Computed values

At the r²SCAN with HSE06 band edges level, crystalline PtRe on amorphous Al2O3 with 7 O/nm² between them (remark: a learned potential made the glass; doubtful) shows a hole barrier of 2.133 eV.
According to r²SCAN+rVV10 with HSE06 band edges, orthorhombic Ru₄Si₃ (001) on orthorhombic Bi₂GeO₅ (110) (remark: this method failed a lab check: a barrier's change between two metals on one substrate) has a hole barrier of 3.09 eV.
According to r²SCAN with HSE06 band edges, the crystalline Cr₃Pt–Al₂O₃ interface, with 4.5 O/nm² at the interface (remark: a learned potential made the glass; doubtful) has a hole barrier of 3.376 eV.
According to r²SCAN+rVV10 with HSE06 band edges, the 1L-BiOI/Al (111) interface (remark: this method failed a lab check: a barrier's change between two contacts, against spectra) has a hole barrier of 2.43 eV.
At the r²SCAN with HSE06 band edges level, a Mg₂Er contact on ZnO (0001̄) (remark: this method failed its lab check; 4f levels left out) shows a hole barrier of 2.65 eV.
According to r²SCAN with hybrid band edges, the 4H-SiC–Sc₀.₆Ga₀.₄O₁.₅ interface (remark: a learned potential made the glass) has a hole barrier of 2.17 eV.
According to r²SCAN with HSE06 band edges, the AgPb–Al₂O₃ interface (remark: a learned potential made the glass; doubtful) has a hole barrier of 4.33 eV.
At the r²SCAN with HSE06 band edges level, the HfPd–HfSiO₄ interface (remark: a learned potential made the glass; doubtful) shows a hole barrier of 4.847 eV.
At the r²SCAN with HSE06 band edges level, largely disordered Al3Ru on amorphous ZrO2 with 2 O/nm² between them (remark: a learned potential made the glass; doubtful) shows a hole barrier of 4.228 eV.
At the r²SCAN with hybrid band edges level, the 1L-MoS₂–Ti₀.₉Al₀.₁O₁.₉₅ interface (remark: a learned potential made the glass; this method failed its lab check) shows a hole barrier of 2.288 eV.
At the r²SCAN+rVV10 with HSE06 band edges level, Pm-3m YAg(110) on Fd-3m Bi2Sn2O7(110) (remark: this method failed a lab check: a barrier's change between two metals on one substrate) shows a hole barrier of 2.83 eV.
At the r²SCAN with hybrid band edges level, the GaN–Ti₀.₆Nb₀.₄O₂.₂ interface (remark: a learned potential made the glass) shows a hole barrier of 1.192 eV.
According to r²SCAN with HSE06 band edges, the AlPt–HfO₂ interface (remark: a learned potential made the glass; doubtful) has a hole barrier of 3.75 eV.
According to r²SCAN with hybrid band edges, the 4H-SiC–Y₀.₉La₀.₁O₁.₅ interface (remark: a learned potential made the glass) has a hole barrier of 2.512 eV.
According to r²SCAN with HSE06 band edges, the crystalline MoRe–Al₂O₃ interface, with 4.5 O/nm² at the interface (remark: a learned potential made the glass; doubtful) has a hole barrier of 3.823 eV.
According to r²SCAN with HSE06 band edges, Hf3Nb on amorphous SiO2 (remark: a learned potential made the glass; doubtful) has a hole barrier of 5.49 eV.
According to r²SCAN with hybrid band edges, the GaN–Ga₀.₈Si₀.₂O₁.₁₆N₀.₂₉ interface (remark: a learned potential made the glass) has a hole barrier of 0.377 eV.
According to r²SCAN with hybrid band edges, the 4H-SiC–ScO₀.₉₁N₀.₃₉ interface (remark: a learned potential made the glass) has a hole barrier of 1.08 eV.
According to r²SCAN with HSE06 band edges, the crystalline HfMo–ZrO₂ interface, with 4.5 O/nm² at the interface (remark: a learned potential made the glass; doubtful) has a hole barrier of 4.269 eV.
At the r²SCAN with HSE06 band edges level, the ReZr–Al₂O₃ interface (remark: a learned potential made the glass; doubtful) shows a hole barrier of 4.71 eV.
According to r²SCAN with HSE06 band edges, the WSi₃–HfO₂ interface (remark: a learned potential made the glass; doubtful) has a hole barrier of 3.983 eV.
At the r²SCAN with hybrid band edges level, the GaN–Hf₀.₆B₀.₄O₁.₈ interface (remark: a learned potential made the glass) shows a hole barrier of 1.244 eV.
At the r²SCAN with HSE06 band edges level, the crystalline W₃TaN₄–ZrO₂ interface, with 4.5 O/nm² at the interface (remark: a learned potential made the glass; doubtful) shows a hole barrier of 3.361 eV.
According to r²SCAN with HSE06 band edges, crystalline NbAlC2 on amorphous ZrO2 with 7 O/nm² between them (remark: a learned potential made the glass; doubtful) has a hole barrier of 3.835 eV.